MgSc7N8 (Fm-3m), spin-orbit: if heavy by r2SCAN → phonon-limited resistivity at 300 K along the best direction in r2SCAN, with any correction for spin-orbit coupling 19.71 μΩ cm, ratio of the highest to the lowest resistivity by direction in r2SCAN, with any correction for spin-orbit coupling 1.00, phonon-limited resistivity at 77 K by Ziman's formula in r2SCAN, with any correction for spin-orbit coupling 0.59 μΩ cm, rise of the phonon-limited resistivity with temperature at 300 K 0.530 % per K, Drude lifetime of the electrons at 300 K in r2SCAN, with any correction for spin-orbit coupling 35.8 fs, plasma energy in r2SCAN, with any correction for spin-orbit coupling 2.63 eV